r²SCAN predicts that Tl₂TcF₆ in P3̄m1, trigonal has an isochoric heat capacity (50 K) of 84.6 J/(mol K), an isochoric heat capacity (100 K) of 130.5 J/(mol K), an isochoric heat capacity (200 K) of 175.5 J/(mol K), an isochoric heat capacity (298 K) of 196.2 J/(mol K), an isochoric heat capacity (600 K) of 216.0 J/(mol K) and an isochoric heat capacity (1000 K) of 221.4 J/(mol K).